{"compound": "Hf2CN", "space_group": "P4/mmm, #123", "method": "DFT-r2SCAN", "energy above hull [meV/atom]": 12, "cohesive energy [eV/atom]": 7.84, "states at Fermi level [per eV per atom]": 0.21, "unenhanced Sommerfeld coefficient [mJ/(mol K²)]": 1.96, "density [g/cm³]": 13.22, "formation energy with spin-orbit coupling [eV/atom]": -1.553}
{"compound": "TiTaCrRu", "space_group": "P4mm", "method": "DFT-r2SCAN", "energy above hull [meV/atom]": 78, "cohesive energy [eV/atom]": 5.95, "states at Fermi level [per eV per atom]": 0.47, "unenhanced Sommerfeld coefficient [mJ/(mol K²)]": 4.40, "density [g/cm³]": 10.74, "formation energy with spin-orbit coupling [eV/atom]": -0.348}